Simulation summary

When tetragonal As1 O4 Rh1 in I41md is calculated with r²SCAN+rVV10, the average volume per atom is 10 Å^3/atom.
We ran r²SCAN+rVV10 on orthorhombic lead chloroiodide (PbICl) in Pnma and found that its average volume per atom is 30 Å^3/atom.
When orthorhombic Li1 Lu2 Te3 in Immm is calculated with PBEsol with the coupling to phonons, the γ is 6.06 mJ/(mol K²).
When MoTe4I in P-1 is calculated with rev-vdW-DF2, the crystallographic density Dx is 6.28 g/cm3 and the energy relative to competing phases is -22 meV/atom.
When rhombohedral C1 Hf2 O1 in R-3m is calculated with MACE-MPA-0 (machine-learned potential), the GH is 110.2 GPa, the E_VRH is 281.9 GPa, the c11 is 381.4 GPa, the c12 is 145.1 GPa, the c13 is 119.9 GPa and the c33 is 385.6 GPa.
We ran PBE on monoclinic Cu2 K1 S2 in C2/m and found that its magnetic moment is 0.0 μ_B/atom.
When hexagonal H1 Po1 Y1 in P-6m2 (temperature: 300, bands: hse06, carriers: holes, doping: 19) is calculated with AMSET (r²SCAN's bands fitted to HSE06's, with spin-orbit coupling), the hole mobility at 300 K (AMSET) is 191 cm²/(V s), the AMSET-calculated p-type mobility at 300 K along the axis with the second-highest mobility is 252 cm²/(V s), the fraction of hole scattering due to polar phonons in the pure crystal at 300 K is 96 %, the polar optical phonon scattering rate of holes in the pure crystal at 300 K is 21.2 per ps, the hole mobility at p = 10¹⁹ cm⁻³ and 300 K (AMSET) is 185 cm²/(V s) and the p-type conductivity at p = 10¹⁹ cm⁻³ and 300 K (AMSET) is 297 S/cm.
We ran PET-OMat-S (machine-learned potential) on ZnSiN2 in R-3m (-2% biaxial strain in the (11-20) plane) and found that its average volume per atom is 9 Å^3/atom.
When orthorhombic Ga2 Ge2 Mg1 Ru2 Zn1 in Pmn21 is calculated with r2SCAN, the crystallographic density Dx is 6.84 g/cm3, the cohesive energy of the solid is 3.92 eV atom⁻¹ and the density of states at the Fermi level is 0.162 per eV per atom.
When monoclinic Ag3 Fe2 O6 Ta1 in C2/m is calculated with PBE+U, the average volume per atom is 13 Å^3/atom.
We ran PBE on rhombohedral Cs5 K5 Se3 Te2 in R3m and found that its formation energy is -1.0 eV atom⁻¹.
We ran r²SCAN+D4 on PoS2 in P-3m1 and found that its electron effective mass for density of states calculations is 0.25 m_e, its minimum interband spacing to the next-higher band over near-edge electron states is 1.07 eV, its smallest principal value of the conduction-band effective mass tensor is 0.14 m_e, its electron effective mass in the heaviest direction is 0.97 m_e, its energy separation to the next conduction band at the CBM is 1.14 eV and its hole density-of-states effective mass is 1.07 m_e.
When monoclinic C1 F2 N1 Sc3 in P21/m (compare: mixture) is calculated with LDA, the V_LDA is 12.00 Å^3/atom and the LDA formation energy is -2.514 eV atom⁻¹.
When tetragonal Mg1 O6 Ru1 V1 in P-421m is calculated with r2SCAN, the average volume per atom is 10 Å^3/atom.
When delafossite copper indium oxide (uniaxial strain ε = -1% along [0001]) is calculated with r2SCAN, the lowest ω_opt(Γ) (< 0 if imaginary) is 120.4 cm⁻¹.
We ran r2SCAN on cubic Ca1 Ru2 in Fd-3m and found that its formation energy is 0.1 eV atom⁻¹.